Computed values

DFT (PBEsol) gives monoclinic AlGa₃Sb₄ in Cm a cell volume of 460.0 Å³ and a number of formula units Z of 2.

r2SCAN meta-GGA predicts that Li3PrSb2 in P-3m1 has a unit cell volume (6 atoms) of 136.0 Å³.

DFT (PBEsol) gives Ta in Fm-3m a unit cell volume (4 atoms) of 72.66 Å³.

r2SCAN meta-GGA predicts that Cs2NaBrF6 in I4/mmm has a unit cell volume of 385.6 Å³ and a number of formula units Z of 2.

vdW-DF3-opt2 predicts that Cu2Sb in P4/nmm has a cell volume V (Z = 2) of 98.16 Å³ and a volume per atom of 16.36 Å³.

r2SCAN+rVV10 predicts that rhombohedral Sn₂Ge₄Te₇ in R3̄m has a unit cell volume (hexagonal axes) of 1122 Å³, a number of formula units Z of 3 and a volume per atom of 28.78 Å³.

SOGGA predicts that orthorhombic AgPSe in Pnma has a conventional cell volume (12 atoms) of 258.9 Å³.

SevenNet-0 (machine-learned potential) gives monoclinic Sn₃WS₅Se₃ in Cm a unit cell volume of 601.4 Å³ and a number of atoms in the cell of 24.

r2SCAN+rVV10 predicts that KAgYCl5 in C2/c has a unit-cell volume (32 atoms) of 912.0 Å³.

r2SCAN meta-GGA predicts that trigonal TiBaP₂O₈ in P3̄ has a cell volume V of 161.6 Å³, a number of atoms in the cell of 12 and a volume per atom of 13.46 Å³.

PET-OMAD-S (machine-learned potential) predicts that AlB2-type HfB2 in P6/mmm has a cell volume V of 29.27 Å³ and a number of atoms in the cell of 3.

HSE06 hybrid DFT gives LiTl4Br3I2 in C2/m a cell volume V of 781.1 Å³ and a number of formula units Z of 2.

r2SCAN+rVV10 predicts that rhombohedral SnVO₂ in R3̄m has a unit-cell volume (hexagonal axes, 12 atoms) of 160.4 Å³ and a volume per atom of 13.36 Å³.

r2SCAN meta-GGA predicts that MnP-type IrSi has a conventional cell volume of 113.0 Å³ and a number of atoms in the cell of 8.

r2SCAN meta-GGA gives tetragonal Pd₁₂MnMg₃ in P4/mmm a unit-cell volume (Z = 1) of 241.6 Å³.

r2SCAN meta-GGA predicts that LuMgPdPt in F-43m has a volume of the conventional unit cell of 287.0 Å³ and a number of atoms in the cell of 16.

HSE06 hybrid DFT gives Mn2SbO2(AsO4) in Pnma a unit-cell volume (40 atoms) of 558.8 Å³ and a volume per atom of 13.97 Å³.

PET-OMAD-S (machine-learned potential) predicts that rhombohedral Ga₄P₃Sb in R3m has a unit cell volume (hexagonal axes) of 527.5 Å³ and a number of formula units Z of 3.

r2SCAN+rVV10 predicts that rhombohedral PaMnBa₃S₆ in R3̄c has a volume of the conventional unit cell (hexagonal axes, Z = 6) of 1727 Å³.

r2SCAN+rVV10 gives KMgP in P4/nmm a conventional cell volume (Z = 2) of 146.9 Å³ and a volume per atom of 24.49 Å³.

optPBE-vdW gives trigonal Al₃Ga₃P₂As₄ in P3m1 a unit cell volume (Z = 1) of 274.7 Å³.

r2SCAN meta-GGA gives monoclinic ScY₂CaAs₄ in P2/m a cell volume V (Z = 1) of 192.0 Å³.

HISS predicts that monoclinic TaVO₄ in P2/c has a unit cell volume (Z = 2) of 129.6 Å³.

TM gives rhombohedral Bi₃Al₃KCs₂H₃ in R3 a unit cell volume (hexagonal axes, 36 atoms) of 1009 Å³.